Simulation summary

When La2YZnO (P4/mmm, #123) is calculated with r2SCAN meta-GGA, the imaginary part of the interband dielectric function at 0.5 eV is 24, the imaginary part of the interband dielectric function at 0.75 eV is 28, the imaginary part of the interband dielectric function at 1 eV is 26, the imaginary part of the interband dielectric function at 1.25 eV is 24, the imaginary part of the interband dielectric function at 1.5 eV is 23 and the imaginary part of the interband dielectric function at 2 eV is 21.
We ran r2SCAN meta-GGA on LaIn2Ga2 (I4/mmm, #139) and found that its imaginary part of the interband dielectric function at 0.5 eV is 67, its imaginary part of the interband dielectric function at 0.75 eV is 52, its imaginary part of the interband dielectric function at 1 eV is 45, its imaginary part of the interband dielectric function at 1.25 eV is 45, its imaginary part of the interband dielectric function at 1.5 eV is 32 and its imaginary part of the interband dielectric function at 2 eV is 22.
We ran r2SCAN meta-GGA on GdNi4B (P6/mmm) and found that its imaginary part of the interband dielectric function at 0.5 eV is 73, its imaginary part of the interband dielectric function at 0.75 eV is 58, its imaginary part of the interband dielectric function at 1 eV is 45, its imaginary part of the interband dielectric function at 1.25 eV is 33, its imaginary part of the interband dielectric function at 1.5 eV is 30 and its imaginary part of the interband dielectric function at 2 eV is 25.
When SrNbP (P4/nmm, #129) is calculated with r²SCAN+rVV10, the imaginary part of the interband dielectric function at 0.5 eV is 36, the imaginary part of the interband dielectric function at 0.75 eV is 15, the imaginary part of the interband dielectric function at 1 eV is 11, the imaginary part of the interband dielectric function at 1.25 eV is 12, the imaginary part of the interband dielectric function at 1.5 eV is 10 and the imaginary part of the interband dielectric function at 2 eV is 10.
We ran r2SCAN meta-GGA on Mg4RhPtGe2 (P-6m2, #187) and found that its imaginary part of the interband dielectric function at 0.5 eV is 14, its imaginary part of the interband dielectric function at 0.75 eV is 21, its imaginary part of the interband dielectric function at 1 eV is 19, its imaginary part of the interband dielectric function at 1.25 eV is 17, its imaginary part of the interband dielectric function at 1.5 eV is 13 and its imaginary part of the interband dielectric function at 2 eV is 18.
When La3Rh2Ge3 (Cmcm) is calculated with r2SCAN meta-GGA, the imaginary part of the interband dielectric function at 3 eV is 12 and the imaginary part of the interband dielectric function at 5 eV is 8.4.
When Ag4Zn (R-3m, #166) is calculated with r2SCAN meta-GGA, the imaginary part of the interband dielectric function at 3 eV is 2.0 and the imaginary part of the interband dielectric function at 5 eV is 3.5.
When Ba2Cu2SbAs (P-6m2, #187) is calculated with r²SCAN+rVV10, the imaginary part of the interband dielectric function at 0.5 eV is 0.61, the imaginary part of the interband dielectric function at 0.75 eV is 0.38, the imaginary part of the interband dielectric function at 1 eV is 0.61, the imaginary part of the interband dielectric function at 1.25 eV is 3.4, the imaginary part of the interband dielectric function at 1.5 eV is 6.9 and the imaginary part of the interband dielectric function at 2 eV is 13.